DFT results

Task: estimate the r2SCAN meta-GGA result for Ca1 Ga1 Ir1 La1 (No. 38).
Answer: bulk resistivity times mean free path along the axis where the product is largest 22.0 ×10⁻¹⁶ Ω m²

Q: What does r²SCAN+rVV10 give for CaNi (R-3m)?
A: The interband ε2 at 3 eV is 9.3 and the interband ε2 at 5 eV is 2.6.

Task: estimate the r2SCAN meta-GGA result for ε-tantalum nitride (No. 189).
Answer: bulk resistivity times mean free path along the axis where the product is largest 39.5 ×10⁻¹⁶ Ω m²

Task: estimate the r2SCAN meta-GGA result for Ba2 Cu2 Hf1 S5 (No. 12).
Answer: hole effective mass along b 0.42 m_0, effective mass of holes in a direction inclined at 11° to [10−1] 1.2 m_0 and effective mass of holes in a direction inclined at 13° to [101] 1.7 m_0

Q: What does HSE06 hybrid DFT give for ordered ZnGa0.5Al0.5 (No. 12) (remark: without LO-TO splitting)?
A: The ω_max(Γ) is 250 cm-1.

Task: estimate the r²SCAN+rVV10 result for Bi1 In3 Sn1 (No. 11).
Answer: B0 49 GPa

Q: What does r²SCAN+SOC give for Ba6 Se1 Te5 (No. 12)?
A: The 900 K thermoelectric power (TEP) without doping is -342 uV/K.

Q: What does r2SCAN meta-GGA give for Ba3 Ir1 O6 Zn1 (No. 15) (evaluated at temperature T = 300 K)?
A: The lattice thermal conductivity along the a axis within a single 100 nm grain is 1.9 W m⁻¹ K⁻¹, the b-axis lattice thermal conductivity of a single 100 nm grain is 1.6 W m⁻¹ K⁻¹ and the intragranular κ_lat along the c axis (grain size 100 nm) is 1.7 W m⁻¹ K⁻¹.

Q: What does r²SCAN+U give for Cl9 K3 Li1 Mn2 (No. 164)?
A: The atomic volume is 24.2 Å³ per atom.

Task: estimate the r²SCAN+U result for O6 Ti1 V1 Y2 (No. 14) (evaluated at temperature T = 600 K).
Answer: median heat-carrier MFP 24 nm, median speed of heat-carrying phonons 3.6 km s⁻¹ and τ_median of heat-conducting phonons 4.3 ps

Task: estimate the r2SCAN meta-GGA result for Al3 Tc1 Th2(10-10) surface (No. 194).
Answer: surface formation energy 1.35 J/m^2

Q: What does HSE06 hybrid DFT give for Co1 Pt8 (No. 139)?
A: The calculated E_gap is 0.00 eV.